Calculations on Ge3SiC4 (No. 8) with GFN1-xTB (tight binding) yield a theoretical E_gap (HOMO-LUMO) of 0.159 eV.

Calculations on NiPd3Co4 (No. 21) with PET-OMat-S (machine-learned potential) yield a formation enthalpy of 0.07 eV per atom.

Calculations on TlPbIn6O12 (No. 148) with r2SCAN yield a formation enthalpy of -1.52 eV per atom.

With B3LYP, we obtain for filled skutterudite CeRu4P12 a Ce spin moment of 0.94 μ_B.

Calculations on Fr2MoF6 (No. 139) with HSE06 yield a largest sphere-integrated Mo moment magnitude of 1.09 μ_B.

With r2SCAN, we obtain for SrTiCu (I4/mmm) a density of 3.90 g cm⁻³, an atomization energy per atom of 3.55 eV per atom and a total DOS at the Fermi energy of 0.53 per eV per atom.

Calculations on Ni2ScGeO6 (P1) with r2SCAN+U yield a bandgap pressure coefficient α_P of 0.4 meV/GPa, a theoretical V(dE_g/dV) of -0.07 eV, a theoretical volume deformation potential of the minimum direct band gap of -0.42 eV, a relative change in magnetic moment per unit volumetric strain, (dM/M)/(dV/V) of 0.55 and a bulk modulus (K) of 204 GPa.

Calculations on Hg7Se5Te2 (No. 160) with PET-OMAD-S (machine-learned potential) yield a bulk modulus K of 46 GPa.

With r2SCAN, we obtain for CaCu4P2(100) surface (No. 136) (P-terminated, with Cu beneath) an outward displacement of the outermost P atoms relative to the slab centre of -0.07 Å.

With r2SCAN-L, we obtain for CsTlBa2Br6 (R3) an effective mass of electrons of 1.12 m0.

With HSE06, we obtain for Pb2Cu(AsO4)2 (No. 12) a theoretical band gap E_g of 3.86 eV.

Calculations on Ca5Ga2Ge (No. 140) with r2SCAN yield a density of 3.03 g cm⁻³.

With r2SCAN, we obtain for Sc4Ir2Ga (No. 166) a bulk modulus K of 120 GPa.

Calculations on InAl2NP2 (No. 156) with revTPSS yield a threshold energy for strong absorption (10 per micrometer) of 2.534 eV, a reflectivity R(λ = 589 nm) of 27.28 %, a 589 nm refractive index of 3.155, an imaginary part of the refractive index at 589 nm of 0.300, a 193 nm refractive index of 1.971 and an imaginary part of the refractive index at 193 nm of 2.426.

With r2SCAN+rVV10, we obtain for a copper(100)/cadmium uranate (010) stack (remark: this method failed a lab check: work of separation) an interface separation energy of 1.22 J m-2.

With r2SCAN, we obtain for Ca2Pd5Pt5 (No. 47) a Fermi-level density of states of 0.65 per eV per atom.